Computed values

BaNd2Mn2O7 (I4/mmm) / r2SCAN+U / ε″ (interband, 3 eV) 0.76 / ε″ (interband, 5 eV) 1.1
orthorhombic CuGeO3 (Pmma), -1% biaxial strain in the (001) plane / r2SCAN+D3(BJ) (remark: not the ground state) / lowest optical-branch frequency at the BZ center (negative for an imaginary mode) 58.33 1/cm
Ag8ZnAl4 (C2/m) / r2SCAN meta-GGA / ΔHf 0.0 eV atom⁻¹
RbNp2SbS8 (Cm) / r2SCAN+rVV10 shifted to the HSE06 gap / static index of refraction (electronic only) 2.47 / clamped-ion dielectric permittivity ε(∞) 6.08 / optical constant n at 589 nm 2.71 / zero-frequency electronic birefringence Δn(0) 0.356 / Δn at 589 nm 0.511 / direct absorption edge (α = 1 μm⁻¹) 2.27 eV
MgZrPtAu (F-43m) / r2SCAN meta-GGA / ε″ (interband, 0.5 eV) 92 / ε″ (interband, 0.75 eV) 38 / ε″ (interband, 1 eV) 18 / ε″ (interband, 1.25 eV) 12 / ε″ (interband, 1.5 eV) 8.2 / ε″ (interband, 2 eV) 8.5
RbTaV2O8 (Pnma) / r2SCAN meta-GGA / shear elastic modulus 17.3 GPa / Young's modulus E 43.5 GPa / Poisson's ratio 0.26 / ρ 4.35 g/cm3 / K 25.7 GPa / universal anisotropy 2.4
Na2SrMg(PO4)2 (C2/c), 300 K / r2SCAN meta-GGA / cutoff frequency for 50% of the phonon heat transport 75 1/cm / cutoff frequency for 90% of the phonon heat transport 242 1/cm
CsLiThO3 (Cmcm) / r2SCAN meta-GGA / calculated Eg^dir (with SOC) 4.18 eV
Cs2Rb6Te3Se (Fmm2) / HSE06 hybrid DFT / mean Se–neighbor distance (8 nearest neighbors) 3.606 Å
Ni4Rh5 (I4/mmm) / r2SCAN meta-GGA / small-sphere absorption in water over the 400–700 nm range 9.3 μm²/μm³ / small-sphere absorption in water over the 700–1350 nm range 2.2 μm²/μm³
La2Co3CuAs4 (P-4m2) / r2SCAN meta-GGA / bulk modulus B 115 GPa
Li2CrTi2S6 (C2/m) / r2SCAN shifted to the HSE06 gap / calculated onset–gap separation (E_onset − E_gap) 0.34 eV / direct absorption edge (α = 10 μm⁻¹) 1.78 eV / direct contribution to the absorption coefficient at 589 nm 15 per μm / ideal solar cell efficiency η (thickness L = 0.5 μm, direct absorption) 23.9 %
Sn6Ge3Si5 (R3m) / r2SCAN meta-GGA / ΔHf 0.1 eV atom⁻¹
Ac6NpO12 (R-3) / r2SCAN meta-GGA / energy above the convex hull 0.0 meV per atom / energy of cohesion 6.75 eV atom⁻¹ / ρ 8.58 g/cm3 / ΔEf with SOC -3.628 eV atom⁻¹
Bi2FeInO6 (Pc) / r2SCAN+U, an upper bound / ferroelectric switching barrier 68.8 meV per atom
auricupride (AuCu3), Re at the Au position (ReAu), 1-in-8 replacement / HSE06 hybrid DFT / substitution energy E_sub 2.6 eV